Computed values

According to PBEsol, YZrSb [I4/mmm] has a volume of the unit cell (Z = 4) of 292.6 Å³ and a volume per atom of 24.38 Å³.
At the r2SCAN level, γ-yttrium disilicate shows a unit cell volume of 283.8 Å³, a number of formula units Z of 2 and a volume per atom of 12.90 Å³.
At the LDA level, NaHgSb [P63/mmc] shows a unit cell volume (6 atoms) of 159.0 Å³.
At the r2SCAN level, TaSi3CGe3 [Pmm2] shows a unit cell volume of 151.4 Å³ and a number of formula units Z of 1.
At the r²SCAN+rVV10 level, diamminenickel(II) iodide [C2/m] shows a unit-cell volume of 305.6 Å³ and a number of formula units Z of 2.
At the r²SCAN+SOC level, BaLa2Zn2 [Cmmm] shows a cell volume of 334.3 Å³ and a number of formula units Z of 2.
At the rev-vdW-DF2 level, InN [F-43m] shows a unit cell volume of 125.8 Å³, a number of atoms in the cell of 8 and a volume per atom of 15.72 Å³.
According to r2SCAN, Ni2Pd4CuZn [P4/mmm] has a unit cell volume of 106.6 Å³ and a number of atoms in the cell of 8.
At the LDA level, Ti2WPd [P4/mmm] shows a cell volume of 59.80 Å³, a number of atoms in the cell of 4 and a volume per atom of 14.95 Å³.
At the r²SCAN+D4 level, GeHCl2F [P21/c] shows a cell volume (Z = 4) of 426.2 Å³.
At the PBE level, Pb2NbZrO6 [P4/mmm] shows a volume of the conventional unit cell (10 atoms) of 141.6 Å³.
According to vdW-DF3-opt2, SnMoS2Se2 [P-6m2] has a unit cell volume of 127.5 Å³, a number of atoms in the cell of 6 and a volume per atom of 21.26 Å³.
According to r2SCAN, HfTiAg10 [I4/mmm] has a cell volume of 421.2 Å³ and a number of formula units Z of 2.
At the r2SCAN level, ZrNbGe [P4/nmm] shows a cell volume V (Z = 2) of 112.2 Å³.
According to HSE06, Ag2Al3 [P-3m1] has a conventional cell volume (5 atoms) of 89.27 Å³.
At the SevenNet-0 (machine-learned potential) level, BaMg2La [Fm-3m] shows a unit cell volume of 575.1 Å³, a number of atoms in the cell of 16 and a volume per atom of 35.95 Å³.
According to r²SCAN+rVV10, Sc4CNS2 [P2/m] has a unit cell volume (Z = 1) of 117.0 Å³ and a volume per atom of 14.62 Å³.
At the r²SCAN+rVV10 level, TaRuSi [Ima2] shows a volume of the unit cell (Z = 12) of 519.5 Å³.
At the rVV10 level, IrAuSn4 [P4/mmm] shows a unit cell volume of 148.9 Å³ and a number of formula units Z of 1.
At the r2SCAN level, GeW2O6 [P21/m] shows a conventional cell volume (Z = 8) of 1035 Å³.
At the PBE level, TmMg3 [R-3m] shows a volume of the unit cell (hexagonal axes) of 889.6 Å³ and a number of formula units Z of 9.
At the MACE-MPA-0+D3(BJ) (machine-learned potential) level, Sr4Zn2N2AsP [Pm] shows a cell volume V (Z = 1) of 212.4 Å³.
According to LDA, Sr3YSi4 [Cm] has a cell volume V (Z = 2) of 390.9 Å³.
According to r2SCAN, silica [Pna21] has a conventional cell volume of 176.4 Å³ and a number of atoms in the cell of 12.
According to HSE06, Cu2RhSiS4 [I-42m] has a cell volume V (16 atoms) of 294.2 Å³.
According to PET-OMat-S (machine-learned potential), TiRhZn [C2/c] has a cell volume V (Z = 4) of 177.3 Å³.
According to PBEsol, Cu2ZnSnS2Te2 [Fmm2] has a cell volume V of 750.1 Å³ and a number of atoms in the cell of 32.
At the LDA level, TaWMoSi6 [Cm] shows a volume of the unit cell (18 atoms) of 242.1 Å³.
According to r²SCAN+U, NiNpMoO6 [P-31c] has a unit cell volume of 209.2 Å³ and a number of atoms in the cell of 18.
According to PBE, CsYMoWO8 [P3m1] has a conventional cell volume of 271.4 Å³, a number of formula units Z of 1 and a volume per atom of 22.62 Å³.
At the MACE-MPA-0 (machine-learned potential) level, Cs4LiAgV2O8 [Cm] shows a cell volume V (Z = 2) of 676.9 Å³.
At the HSE06 level, K2Al2SeSTe2 [C2] shows a volume of the conventional unit cell of 512.7 Å³, a number of formula units Z of 2 and a volume per atom of 32.04 Å³.